Computed values

1. chalcopyrite AlCuSe2: r2SCAN meta-GGA unit cell volume (16 atoms) 345.8 Å³
2. rhombohedral Co2LiIO6 (R3): HSE06 hybrid DFT unit cell volume (hexagonal axes, 30 atoms) 292.2 Å³
3. NaICl2 (P63/mmc): DFT (PBEsol) unit cell volume (8 atoms) 255.3 Å³
4. triclinic NHCl4 (P-1): r2SCAN+D4 unit cell volume (12 atoms) 266.8 Å³
5. tetragonal GaInRb2Se4 (I-42m): DFT (PBEsol) unit cell volume 457.2 Å³, number of atoms in the cell 16
6. Mg3Rh4As (Im-3m): r2SCAN meta-GGA unit cell volume (16 atoms) 226.7 Å³
7. tetragonal MnCdK2F6 (P4/mmm): PBE+U unit cell volume (10 atoms) 167.1 Å³
8. hexagonal LiS (P-6m2): r2SCAN meta-GGA unit cell volume (4 atoms) 67.24 Å³
9. monoclinic BiMnCa2O6 (C2/m): DFT (PBEsol) unit cell volume 246.7 Å³, number of atoms in the cell 20, volume per atom 12.33 Å³
10. TiZr2CrN4 (R3m): PET-OMat-S (machine-learned potential) unit cell volume (hexagonal axes) 254.8 Å³, number of atoms in the cell 24
11. cubic Zn2AgTi (Fm-3m): r2SCAN meta-GGA unit cell volume 244.0 Å³, number of formula units Z 4, volume per atom 15.25 Å³
12. cubic CuO (Fm-3m): DFT (PBEsol) unit cell volume 72.74 Å³, number of formula units Z 4
13. hexagonal GeTaS2 (P6_3/mmc): optB86b-vdW unit cell volume (8 atoms) 155.3 Å³, volume per atom 19.41 Å³
14. hexagonal Co2Ru3W (P-6m2): HISS (remark: doubtful) unit cell volume (6 atoms) 83.48 Å³
15. tetragonal WMnCu6Se8 (P-4m2): r2SCAN+rVV10 unit cell volume (Z = 1) 338.6 Å³
16. Li3UO4 (I4/mmm): PBEsol+U unit cell volume (16 atoms) 167.2 Å³, volume per atom 10.45 Å³